| Crystal | Space group | Functional | Result |
|---|---|---|---|
| tetragonal PbFe2O4 | I-4, no. 82 | HSE06 | V/N 16.6 Å^3/atom |
| tetragonal LuU4O4S5 | I4/mmm, no. 139 | r2SCAN | average interband dielectric loss factor ε″ over the 800–2500 nm band 3.7 |